At the r2SCAN level, Ca2 Ni1 Zn1 (No. 11) shows an average Bader volume of Ca of 16.4 Å3, an average Bader volume of Ni of 31.9 Å3 and an average Bader volume of Zn of 30.6 Å3.
At the r2SCAN and r2SCAN+rVV10 level, Ag1 Al1 Mg2 Te4 (No. 121) (remark: signs depend on the cell's orientation) shows an electro-optic tensor element r63 of 2.28 pm/V and an electro-optic tensor element r41 of 2.24 pm/V.
At the r2SCAN+rVV10 level, Sr2HgSbO6 (C2/m) (remark: the magnetic order is undecided) shows a net spin moment of 0.0 μ_B/atom.
At the LDA level, Cd1 Ni1 Pb1 Rh1 (No. 216) shows a heat of formation of 0.1 eV atom⁻¹.
According to r2SCAN, lithium bismuthate (No. 56) has a magnitude of the Bi quadrupole coupling constant of 89.5 MHz and a highest ν_NQR(Bi) of 14.6 MHz.
At the r2SCAN+SOC level, conduction electrons in dimagnesium cobalt pentahydride (No. 129) (remark: The undoped crystal's own electrons and holes change the coefficient by 10 μV/K or more up to 10¹⁹ per cm³ at 600 K and up to 10²⁰ at 900 K, and the second set's often at heavier doping and lower temperature too. Those values hang on the gap, and on giving electrons and holes the same relaxation time. r2SCAN usually makes a gap too narrow. HSE06 gives these bands a gap of 1.32 eV) shows a thermopower S with 1e+18 carriers/cm³ at 900 K of -172 μV K⁻¹, a thermopower S with 1e+19 carriers/cm³ at 900 K of -213 μV K⁻¹, a thermopower S with 1e+20 carriers/cm³ at 900 K of -249 μV K⁻¹ and a thermopower S with 1e+21 carriers/cm³ at 900 K of -100 μV K⁻¹.
According to r2SCAN+DMFT at 600 K with a fixed double counting, paramagnetic, Mo1 N1 Zr1 (No. 129) has a theoretical paramagnetic-phase band gap from dynamical mean-field theory of 0.0 eV, a mass enhancement m*/m from DFT+DMFT of 1.06, a Sommerfeld constant per formula unit calculated within DMFT of 2.6 mJ/(mol K²), a highest DMFT-calculated instantaneous local moment along the quantization axis of 1.72 Bohr magnetons and a DMFT long-time local moment along one axis in the paramagnetic state, maximum over sites of 0.00 Bohr magnetons.
According to r2SCAN, Pu1 Sn3 (No. 221) has a maximum sphere-projected spin moment of 5.26 Bohr magnetons.
At the r2SCAN+rVV10 level, amorphous 71.8TiO2·16Ta2O5·12.2Bi2O3 (remark: a learned potential made the glass) shows a mass per unit volume of 6.061 g/cc, a Young's modulus E of 87.712 GPa, a mean cationic coordination number ⟨CN⟩ of 5.581, an average bond length d_avg of 2.019 angstrom and a formation energy of -2.925 eV atom⁻¹.
At the r2SCAN level, As1 Ga1 In4 P4 (No. 119) shows an elastic stiffness coefficient c13 of 53.13 GPa, an elastic stiffness coefficient c33 of 102.9 GPa, an elastic stiffness coefficient c44 of 47.24 GPa, a ν_H of 0.276, an empirical Vickers hardness estimate of 5.505 GPa and a speed of sound (longitudinal, polycrystalline) of 4.944 km s⁻¹.
According to r2SCAN+rVV10, Bi1 S3 Sb1 (No. 62) has a magnitude of the Sb quadrupole coupling constant of 297 MHz and a highest ν_NQR(Sb) of 89.2 MHz.
According to r2SCAN+U, Am3 O7 U1 (No. 63) has a 6d-projected electron count per U site in the occupied bands of 1.6, an occupied U 6d band center relative to the valence band maximum of -5.60 eV, a 5f-projected electron count per U site in the occupied bands of 2.6, an occupied U 5f band center relative to the valence band maximum of -2.85 eV, a 6d-projected electron count per Am site in the occupied bands of 1.1 and an occupied Am 6d band center relative to the valence band maximum of -4.79 eV.
According to HSE06, caesium chlorate (No. 160) has a theoretical direct band gap of 6.99 eV and a theoretical SOC-corrected band gap of 6.96 eV.
At the r2SCAN level, La4Pd3Cu (Pmm2) shows an ε_2^inter(3 eV) of 11 and an ε_2^inter(5 eV) of 7.3.
At the r2SCAN level, orthorhombic strontium hafnium oxide (No. 62) shows a vibrational Helmholtz energy A_vib at 50 K of 55 meV/atom, a vibrational Helmholtz energy A_vib at 100 K of 53 meV/atom, a vibrational Helmholtz energy A_vib at 200 K of 41 meV/atom, a vibrational Helmholtz energy A_vib at 298 K of 20 meV/atom, a vibrational Helmholtz energy A_vib at 600 K of -81 meV/atom and a vibrational Helmholtz energy A_vib at 1000 K of -272 meV/atom.
According to r2SCAN, Mn(Co) in Co2 Pt3 (No. 139) (substitution level 1/10) has an electronic density of states near the Fermi level (within about 0.4 eV) of 0.765 states/eV per atom, a spin polarization near the Fermi level of -49.66 %, a cell spin magnetic moment of 27.61 Bohr magnetons and a maximum spin magnetic moment on a single atom of 3.808 Bohr magnetons.
At the r2SCAN level, Si(Ga) in Ga1 O2 Tl1 (No. 12) (substitution level 1/6) shows a theoretical largest energy gap near the Fermi level of 1.386 eV and a theoretical ε(lowest unoccupied) − ε(highest occupied) of 0.000 eV.
At the r2SCAN+U+rVV10 level, Cl2 N1 Ni1 (No. 12) shows an average electron effective mass of 4.60 m_e.
According to r2SCAN, Ca2 Pd1 Zn2 (No. 71) has a plasma frequency along the a axis of 5.3 eV, a plasma frequency along the b axis of 5.2 eV and an ω_p (E ∥ c) of 3.7 eV.
According to r2SCAN+U, Nb1 O4 V1 (No. 20) has an average electron effective mass of 0.81 m_e.
According to r2SCAN+rVV10, W(100) (Im-3m) grown on Si2CN4(100) (Aea2) (remark: this method failed a lab check: work of separation) has an ideal work of separation (W_sep) of 2.60 J/m2.
According to r2SCAN, Sc1 Sn2 Y1 Zn2 (No. 194) has an electric field gradient V_zz at Y of 0.56 ×10²¹ V/m², an asymmetry parameter η of the Y EFG tensor of 0.00, an electric field gradient V_zz at Sc of -0.38 ×10²¹ V/m², an asymmetry parameter η of the Sc EFG tensor of 0.00, a magnitude of the Sc quadrupole coupling constant of 2.04 MHz and a highest ν_NQR(Sc) of 0.438 MHz.
According to r2SCAN, Ga2 N4 W1 (No. 33) has a net spin moment of 0.0 μ_B/atom.
At the r2SCAN+rVV10 level, C10H8Br2N2Zn (No. 15) shows an electric field gradient V_zz at N of -6.16 ×10²¹ V/m², an asymmetry parameter η of the N EFG tensor of 0.01, a magnitude of the N quadrupole coupling constant of 3.05 MHz, a highest ν_NQR(N) of 2.30 MHz, an electric field gradient V_zz at Zn of 6.00 ×10²¹ V/m² and an asymmetry parameter η of the Zn EFG tensor of 0.46.
According to r2SCAN+U, Mg3 O4 V1 (No. 13) has a K_0 of 171 GPa.
At the HSE06+SOC level, conduction electrons in strontium orthogermanate (No. 70) shows a thermopower S with 1e+18 carriers/cm³ at 600 K of -467 μV K⁻¹, a thermopower S with 1e+19 carriers/cm³ at 600 K of -273 μV K⁻¹ and a thermopower S with 1e+20 carriers/cm³ at 600 K of -106 μV K⁻¹.
At the HSE06 level, the (0 1 0) face of zinc metatitanate (No. 36) (thickness t = 6.8 Å) shows a theoretical direct band gap of 3.967 eV. In experiments on bulk ZnTiO3 (R-3), the band gap is 3.1 eV.
According to r2SCAN, Pt5ZnAs (P4/mmm) has a majority-minus-minority spin polarisation of the current of 0.00 %, a smallest unscreened plasma frequency for any polarisation direction of 4.14 eV, a maximum directional plasma frequency ω_p,max of 4.26 eV, a ρλ product of 15.1 10⁻¹⁶ Ω m², a product of bulk resistivity and mean free path along the most favourable axis of 14.7 10⁻¹⁶ Ω m² and a resistivity times electron mean free path along the axis where the product is largest of 15.8 10⁻¹⁶ Ω m².
At the r2SCAN level, Ag1 Ir3 Sc4 (No. 123) shows a G of 66.1 GPa, an elastic modulus of 171 GPa, a Poisson's ratio (μ) of 0.29, a crystal density of 10.3 g/cc, a B of 138 GPa and a universal anisotropy index (5G_V/G_R + K_V/K_R − 6) of 0.13.
At the r2SCAN with HSE06 band edges level, interstitial Ag in CaAg2O4 (I41/a) (in equilibrium with the phases into which the crystal would decompose) (remark: further charges may be stable) shows a defect formation energy at the valence band maximum (q = +3) of -0.31 eV, a defect formation energy at the valence band maximum (q = +2) of 0.23 eV and a defect formation energy at the valence band maximum (q = +1) of 1.53 eV.
At the r2SCAN with HSE06 band edges level, Ga(Si) in alpha-trisilicon tetranitride (No. 159) (Wyckoff position 6c at (0.09, 0.83, 0.29), growth conditions giving the defect its lowest formation energy) (remark: further charges may be stable) shows a formation energy for E_F in the middle of the band gap of 0.45 eV.
According to r2SCAN+rVV10, amorphous C63H20Si10N7 at 2.733 g/cm³ (remark: a learned potential made the glass; the glass is under strong stress) has a phonon heat capacity C_v(100 K) in the harmonic approximation of 0.125 J/g·K, a phonon heat capacity C_v(150 K) in the harmonic approximation of 0.270 J/g·K, a phonon heat capacity C_v(200 K) in the harmonic approximation of 0.431 J/g·K, a phonon heat capacity C_v(250 K) in the harmonic approximation of 0.594 J/g·K, a phonon heat capacity C_v(300 K) in the harmonic approximation of 0.751 J/g·K and a phonon heat capacity C_v(400 K) in the harmonic approximation of 1.03 J/g·K.